Computed values

At the r2SCAN level, LaNiC2 (lanthanum nickel carbide) (Cc, #9) shows a crystal density of 6.69 g/cm^3, a formation energy ΔEcp relative to the most competing phases of 15 meV/atom, a cohesive energy of the solid of 6.28 eV atom⁻¹ and a D(EF) of 0.41 per eV per atom. At the r2SCAN+rVV10 level, Sr2SeBr2 (P-3m1) shows a crystal density of 4.08 g/cm^3, a formation energy ΔEcp relative to the most competing phases of 38 meV/atom and a cohesive energy of the solid of 4.28 eV atom⁻¹. At the r2SCAN+rVV10 level, Pb5Mg2Te2I10 (P-3m1, #164) shows a crystal density of 5.97 g/cm^3, a formation energy ΔEcp relative to the most competing phases of 25 meV/atom and a cohesive energy of the solid of 2.85 eV atom⁻¹. According to r2SCAN, MgNi2 (Fd-3m, #227) has a crystal density of 6.14 g/cm^3, a formation energy ΔEcp relative to the most competing phases of -62 meV/atom, a cohesive energy of the solid of 3.83 eV atom⁻¹ and a D(EF) of 0.80 per eV per atom. According to r2SCAN, O3-type NaCrS2 (R-3m) has a crystal density of 3.23 g/cm^3, a formation energy ΔEcp relative to the most competing phases of -106 meV/atom and a cohesive energy of the solid of 3.89 eV atom⁻¹. When it is measured, the density is 3.3 g/cm³ (caswellsilverite, calculated from cell, X-ray). According to r2SCAN+rVV10, KTh2Se6 (Immm, #71) has a crystal density of 6.34 g/cm^3, a formation energy ΔEcp relative to the most competing phases of -23 meV/atom, a cohesive energy of the solid of 5.01 eV atom⁻¹ and a D(EF) of 0.08 per eV per atom. At the r2SCAN+rVV10 level, LaAuO2 (Pmmn) shows a crystal density of 8.91 g/cm^3, a formation energy ΔEcp relative to the most competing phases of 226 meV/atom and a cohesive energy of the solid of 5.68 eV atom⁻¹. At the r2SCAN+rVV10 level, Nb2CAs MAX phase (P63/mmc) shows a crystal density of 7.93 g/cm^3, a cohesive energy of the solid of 6.86 eV atom⁻¹ and a D(EF) of 0.33 per eV per atom. Experiment gives it a density of 8.025 g/cm³ (theoretical density from lattice parameters). At the PBE level, RbGd2CuO5 (P4/mbm, #127) shows a crystal density of 7.15 g/cm^3 and a cohesive energy of the solid of 5.30 eV atom⁻¹. According to r2SCAN+rVV10, α-BaZn2As2 has a crystal density of 6.09 g/cm^3, a formation energy ΔEcp relative to the most competing phases of -121 meV/atom and a cohesive energy of the solid of 3.19 eV atom⁻¹. According to r2SCAN, CsCu3O2 (P-3m1, #164) has a crystal density of 4.68 g/cm^3, a formation energy ΔEcp relative to the most competing phases of -15 meV/atom and a cohesive energy of the solid of 3.83 eV atom⁻¹. According to r2SCAN, NiPS (P21/c) has a crystal density of 4.35 g/cm^3, a formation energy ΔEcp relative to the most competing phases of 28 meV/atom and a cohesive energy of the solid of 4.09 eV atom⁻¹.